First-principles data

crystal & space group & method & remark & result \\
\hline
Pb2NbO8Se2Cl & P2_1 & SCAN & - & cell volume (Z = 2) 464.2 Å³ \\
SrIr3Ga2 & P6/mmm & SCAN+rVV10 & - & cell volume V 102.2 Å³; number of atoms in the cell 6 \\
Al3B2Sb5 & I-4m2 & SCAN & - & conventional cell volume 491.5 Å³; number of atoms in the cell 20 \\
Ga2PN & P-4m2 & CHGNet 0.3.0 (machine-learned potential) & - & volume of the conventional unit cell 64.04 Å³; number of formula units Z 1 \\
ScSb3Se3Te3 & Pm & BEEF-vdW & - & unit-cell volume 318.7 Å³; number of atoms in the cell 10 \\
Ag2CuMg4 & R-3m & DFT-r2SCAN & - & unit cell volume (hexagonal axes, 21 atoms) 398.6 Å³ \\
Ta4Cu3PtAl8 & Immm & DFT-PBE & - & cell volume 503.5 Å³; number of atoms in the cell 32 \\
NbHf2Sc & Pmm2 & PET-OMAD-S (machine-learned potential) & - & conventional cell volume (Z = 1) 83.13 Å³ \\
Mg4In5 & Cmmm & r2SCAN+rVV10 & - & conventional cell volume (18 atoms) 410.2 Å³ \\
BiSnMn6 & P-6m2 & DFT-PBE & - & volume of the conventional unit cell (8 atoms) 115.0 Å³ \\
CuPdBa2 & Amm2 & AM05 & - & unit cell volume (Z = 2) 242.1 Å³; volume per atom 30.26 Å³ \\
C7Cl5N & Pc & HSE06+D3 & - & unit cell volume (Z = 2) 512.0 Å³ \\
CrGdOSe2 & C2/m & DFT-r2SCAN & - & unit cell volume 357.8 Å³; number of atoms in the cell 20 \\
Ac2BaGeSe2 & Pmma & r2SCAN+rVV10 & - & volume of the conventional unit cell 815.8 Å³; number of atoms in the cell 24; volume per atom 33.99 Å³ \\
CaBa2B2S6 & C2/m & DFT-PBEsol & - & volume of the conventional unit cell (Z = 2) 510.2 Å³ \\
Ni2TaB4 & Immm & DFT-r2SCAN & - & volume of the conventional unit cell 120.0 Å³; number of atoms in the cell 14 \\
Ge5SiN8 & I-4 & PET-OMat-S (machine-learned potential) & - & cell volume 316.8 Å³; number of formula units Z 2 \\
Al3Ag & P2_1/m & DFT-r2SCAN & - & volume of the unit cell 130.0 Å³; number of formula units Z 2 \\
CoNi2Cu & P4/mmm & DFT-r2SCAN & - & unit cell volume (4 atoms) 43.04 Å³ \\
CoMnP4 & P2/m & DFT-r2SCAN & - & cell volume (Z = 1) 77.28 Å³ \\
Ag2Au2Ti5Zr3 & Imm2 & EAM (force field) & doubtful: it relaxed to a cell whose proportions differ from the given one's by over 8% & volume of the unit cell (24 atoms) 463.2 Å³ \\
BiMgCaF & P4/nmm & DFT-PBEsol & - & volume of the unit cell (8 atoms) 175.5 Å³; volume per atom 21.94 Å³ \\
PtMg2 & Fm-3m & SCAN & - & unit cell volume (12 atoms) 235.6 Å³; volume per atom 19.63 Å³ \\
rhombohedral SbI3 & R-3 & PET-MAD (a learned potential that was trained on r2SCAN), at its own relaxed structure and not DFT's & - & unit cell volume (hexagonal axes) 1034 Å³; number of atoms in the cell 24 \\